With r2SCAN with HSE06 band edges, we obtain for F_{i} in Cs2HfF6 [P-3m1, no. 164] (remark: further charges may be stable) a trap level E_t − E_v (0/−1) of 4.30 eV and a trap depth E_c − E_t (0/−1) of 5.28 eV.

Calculations on AgCrHfS4 [P2/m, no. 10] with DFT (r2SCAN) yield an electron DOS mass m_de of 1.9 m0, an effective density of states for electrons at T = 300 K of 6.5e+19 cm^-3, an energy separation to the next conduction band of the same spin of 0.07 eV, a hole effective mass of 0.54 m0, a density-of-states mass m_d* for holes of 0.81 m0 and an effective density of states for holes at T = 300 K of 1.8e+19 cm^-3.